Formula & Symmetry & Method & Hole effective mass along c [m₀] & Hole effective mass at 8° from the a axis [m₀] \\
\hline
C30H30O4 & P-1 & r2SCAN+rVV10 & 0.90 & 17 \\